As in place of Si at the interface of Mo(110) on 4H-SiC(0001), 1.22×10¹⁴ per cm²; DFT (r2SCAN) (remark: the cell has a built-in field; a lone dopant may differ; an idealized interface; this method failed its lab check on Si and Ge); electron injection barrier at the contact: 1.60 eV; φB,p: 1.00 eV